Computed values

Compound & Space group & Method & Result \\
\hline
Nb2Mn3Co & R-3m & DFT-PBEsol & conventional cell volume (hexagonal axes, 18 atoms) 226.4 Å³ \\
Sc4AuC2S & P-6m2 & DFT-r2SCAN & conventional cell volume 128.5 Å³; number of formula units Z 1 \\
tetragonal Ag8Ge & I4/mmm, No. 139 & PET-MAD-S 1.6 (machine-learned potential) & conventional cell volume (18 atoms) 314.3 Å³ \\
tetragonal Nb3W4Mo & P4/mmm, No. 123 & PET-OMat-S (machine-learned potential) & conventional cell volume 134.6 Å³; number of atoms in the cell 8; volume per atom 16.82 Å³ \\
C5H5CoN5O3 & P-1 & r2SCAN+rVV10 & conventional cell volume (Z = 2) 360.2 Å³ \\
tetragonal BaMgIn3 & I-4m2, No. 119 & DFT-r2SCAN & conventional cell volume (10 atoms) 295.0 Å³; volume per atom 29.50 Å³ \\
tetragonal BeZn3Te4 & I-42m, No. 121 & WC & conventional cell volume (Z = 2) 419.2 Å³; volume per atom 26.20 Å³ \\
Cu3Pt & I4/mmm & DFT (LDA) & conventional cell volume 95.80 Å³; number of formula units Z 2; volume per atom 11.98 Å³ \\
CaTe & Pm-3m & DFT-r2SCAN & conventional cell volume (Z = 1) 60.18 Å³ \\
rhombohedral SiI3 & R-3, No. 148 & PBEsol+D3 & conventional cell volume (hexagonal axes, Z = 6) 922.7 Å³; volume per atom 38.45 Å³ \\
rhombohedral NbN & R3m, No. 160 & r2SCAN+SOC & conventional cell volume (hexagonal axes) 129.6 Å³; number of atoms in the cell 12 \\
Ge5STe4 & C2/m & DFT-r2SCAN & conventional cell volume 502.6 Å³; number of formula units Z 2 \\
orthorhombic PrCu3Ga2 & Cmmm, No. 65 & DFT-r2SCAN & conventional cell volume (Z = 2) 195.1 Å³; volume per atom 16.26 Å³ \\
CdGeN2 & I-42d & DFT-r2SCAN & conventional cell volume (Z = 4) 208.8 Å³ \\
trigonal EuZn2P2 & P-3m1, No. 164 & PBE+D3 & conventional cell volume (5 atoms) 94.55 Å³; volume per atom 18.91 Å³ \\
cubic Ga4Sb3P & P-43m, No. 215 & PET-OMat-S (machine-learned potential) & conventional cell volume 220.6 Å³; number of atoms in the cell 8 \\
B2 LaHg & - & DFT-PBEsol & conventional cell volume (2 atoms) 56.54 Å³; volume per atom 28.27 Å³ \\
MoNi2Ir & Pnma & DFT-r2SCAN & conventional cell volume 201.6 Å³; number of formula units Z 4; volume per atom 12.60 Å³ \\
Na2NiAs2 & Cmcm & DFT (LDA) & conventional cell volume (Z = 4) 380.0 Å³ \\
orthorhombic Fe4Pd & Fmmm, No. 69 & MACE-MPA-0 (machine-learned potential) & conventional cell volume (Z = 4) 257.0 Å³ \\
hexagonal NiZn2Al6 & P-62m, No. 189 & DFT-r2SCAN & conventional cell volume 134.1 Å³; number of atoms in the cell 9; volume per atom 14.90 Å³ \\
rhombohedral Hg3ZnSe3Te & R3m, No. 160 & optPBE-vdW & conventional cell volume (hexagonal axes) 738.5 Å³; number of atoms in the cell 24 \\
orthorhombic CaTiO3 & Amm2, No. 38 & MACE-MPA-0 (machine-learned potential) & conventional cell volume (Z = 2) 120.3 Å³; volume per atom 12.03 Å³ \\
orthorhombic Al2W3O12 & - & r2SCAN+rVV10 & conventional cell volume (Z = 4) 1027 Å³; volume per atom 15.10 Å³ \\